Formula	Symmetry	System	observed	Theory	Remark	Calculated energy gap [eV]
hexagonal TaNbS4	P-6m2, no. 187	3:3 superlattice	-	DFT (LDA)	-	0.0
rhombohedral NaLa6OsI12	R-3, no. 148	-	-	hybrid DFT (HSE06)	-	1.2
tetragonal lithia	P4_2/mnm, no. 136	uniaxial strain ε = -0.75% along [100]	unstrained Li2O (Fm-3m): band gap 8.0 eV (single crystal)	vdW-DF-C09	-	3.3
orthorhombic calcium tetrafluoroborate	Pnma, no. 62	-	-	DFT (r2SCAN)	-	9.2
rhombohedral GaAlN2	R-3m, no. 166	under an applied pressure of 16 GPa	-	hybrid DFT (HSE06)	-	4.3
ZrAgZn	P-62m	+2.4% shear strain between [0001] and [1-100]	-	rev-vdW-DF2	-	0.0
monoclinic COSCl2	P2_1/c, no. 14	-	-	hybrid DFT (HSE06)	-	4.3
trigonal Ba3Ga3Ge2SbO14	P321, no. 150	-	-	hybrid DFT (HSE06)	-	5.0
CsCl-type IrAl	-	uniaxial strain ε = +3% along [110]	-	DFT-PBEsol	-	0.0
tetragonal C16H24AgKN4O12	I4/m, no. 87	-	-	r2SCAN+rVV10	-	2.2
monoclinic sulfuric acid	P2_1/c, no. 14	-	-	hybrid DFT (HSE06)	-	8.4
tetragonal Tb4Si2O7S3	I4_1/amd, no. 141	-	-	hybrid DFT (HSE06)	4f levels left out	3.6